Simulation summary

formula & space group & theory & density of states within about 0.2 eV of the Fermi level [states/eV per atom] \\
\hline
La2RhCd4Ge2 & I4/mmm & BEEF-vdW & 0.515 \\